Calculated properties

ZnGa₃Sb₄ (I4̄2m); DFT-r2SCAN; volume of the conventional unit cell (Z = 2): 455.7 Å³